r2SCAN+rVV10 shifted to the HSE06 gap predicts that cubic cesium hexabromostannate has a direct-transition absorption coefficient α(589 nm) of 0.00 per μm and a η$_{max}$ of an ideal 0.5 μm thick solar cell (direct transitions only) of 6.3 %.